First-principles data

Crystal, Symmetry, Method, Result
Ni(NH3)2C2O4, C2/c, r2SCAN+rVV10, cell volume V (Z = 4) 588.6 Å³
HfZrTiS4Se2, Cm, HSE06+D3, cell volume V 409.6 Å³; number of atoms in the cell 18; volume per atom 22.75 Å³
ordered AlSb0.5As0.5, P-4m2, PET-OMat-S (machine-learned potential), cell volume V 320.9 Å³; number of atoms in the cell 12
disodium trisulfide, Cmc21, PBEsol, cell volume V 413.1 Å³; number of formula units Z 4; volume per atom 20.66 Å³
SnGe, P-6m2, PET-OMat-S (machine-learned potential), cell volume V (4 atoms) 120.2 Å³; volume per atom 30.04 Å³
V4Co3Ru, Im-3m, PBEsol, cell volume V 193.4 Å³; number of formula units Z 2; volume per atom 12.09 Å³
RhCd, Pm-3m, r2SCAN, cell volume V 32.56 Å³; number of formula units Z 1
zinc-blende niobium(III) nitride, -, PBE, cell volume V 108.2 Å³; number of atoms in the cell 8; volume per atom 13.52 Å³
C54 TiSi2, Fddd, MACE-MPA-0 (machine-learned potential), cell volume V 335.9 Å³; number of formula units Z 8
Sc2InAl2N5, C2/m, r2SCAN, cell volume V 209.0 Å³; number of formula units Z 2
Pd3Cu21Ag2Au10, P4/mmm, r2SCAN, cell volume V (Z = 1) 497.5 Å³; volume per atom 13.82 Å³
LiHfIrGe, F-43m, PBEsol, cell volume V 236.6 Å³; number of atoms in the cell 16